Calculated properties

Crystal & Symmetry & Case & Theory & Remark & Result \\
\hline
ordered CsRbCuP$_{0.5}$As$_{0.5}$ & Pm & - & DFT-r2SCAN & - & hole eff. mass (directional harmonic avg.) 1.166 m₀ \\
ordered LiSn$_{0.5}$Ge$_{0.5}$S$_{2}$ & Cm & -1% isotropic strain within the (100) plane & DFT (LDA) & doubtful & hole eff. mass (directional harmonic avg.) 0.594 m₀ \\
ZnInAlSe4 & I-4 & - & DFT-PBEsol & - & hole eff. mass (directional harmonic avg.) 0.296 m₀; VRH shear modulus G 21.24 GPa; Young's modulus (Voigt–Reuss–Hill average) 53.58 GPa; stiffness matrix element C11 54.91 GPa; stiffness matrix element C12 25.24 GPa; stiffness matrix element C13 30.71 GPa \\
Ba$_{4}$Zn$_{4}$P$_{2}$BiSbO$_{2}$ & P1 & - & DFT-r2SCAN & - & hole eff. mass (directional harmonic avg.) 0.246 m₀; energy of mixing ΔE$_{mix}$ (reference states: Ba$_{2}$Zn$_{2}$PSbO and Ba$_{2}$Zn$_{2}$PBiO, both in space group Cm) 0.368 meV/atom \\
SrHfNb$_{2}$O$_{8}$ & C2/m & - & DFT-PBEsol & doubtful & hole eff. mass (directional harmonic avg.) 2.070 m₀ \\
C$_{10}$H$_{9}$N$_{3}$ & P$\bar{1}$ & at a pressure of 0.5 GPa & optB88-vdW & - & hole eff. mass (directional harmonic avg.) 3.640 m₀ \\
RbAlC$_{2}$O$_{6}$ & R$\bar{3}$ & - & r²SCAN-L & doubtful & hole eff. mass (directional harmonic avg.) 4.231 m₀ \\
Ca$_{3}$Sn$_{2}$O$_{7}$ & Cmmm & - & AM05 & - & hole eff. mass (directional harmonic avg.) 1.072 m₀ \\
scheelite SrWO$_{4}$ & I4$_{1}$/a & - & DFT-PBEsol & doubtful & hole eff. mass (directional harmonic avg.) 2.404 m₀ \\
Mg$_{3}$Zn$_{3}$S$_{5}$Se & P1 & +2.4% [100] uniaxial strain, lateral dimensions fixed & DFT-r2SCAN & - & hole eff. mass (directional harmonic avg.) 0.597 m₀; strain energy per atom 3.752 meV/atom; applied uniaxial stress (σ > 0 for tension) 2.406 GPa \\
BaCu$_{2}$TiS$_{4}$ & I222 & at a pressure of 3 GPa & DFT-r2SCAN & - & hole eff. mass (directional harmonic avg.) 0.427 m₀ \\
C$_{15}$H$_{30}$InN$_{3}$O$_{3}$S$_{3}$ & P$\bar{1}$ & - & mBEEF & doubtful & hole eff. mass (directional harmonic avg.) 5.226 m₀ \\
K5H4F & R-3m & - & r²SCAN+D3(BJ) & - & hole eff. mass (directional harmonic avg.) 2.223 m₀ \\
BaCdO$_{2}$ & R$\bar{3}$m & - & DFT-PBEsol & - & hole eff. mass (directional harmonic avg.) 0.899 m₀; VRH shear modulus G 16.64 GPa; stiffness matrix element C11 132.1 GPa; stiffness matrix element C12 101.1 GPa; stiffness matrix element C13 72.25 GPa \\
CaZn$_{4}$S$_{5}$ & I$\bar{4}$m2 & - & DFT (LDA) & - & hole eff. mass (directional harmonic avg.) 0.772 m₀ \\
ordered ZnS$_{0.25}$Se$_{0.75}$ & Amm2 & uniaxial [010] strain of -1.5% & AM05 & - & hole eff. mass (directional harmonic avg.) 0.300 m₀ \\